DFT results

r2SCAN+rVV10 with HSE06 band edges predicts that R-3m RbLuSe2(0001) on I-42d CuInSe2(101) has a valence band lineup (RbLuSe2 measured from CuInSe2) of 0.682 eV and a conduction band lineup (RbLuSe2 measured from CuInSe2) of 2.60 eV.